Simulation summary

According to r2SCAN, harmonic, tetragonal Ba-Hg-Pb compound BaHg2Pb2 in I4/mmm (element: Ba) has an RMS displacement of Ba along one axis at 298 K (r2SCAN) of 0.151 Å.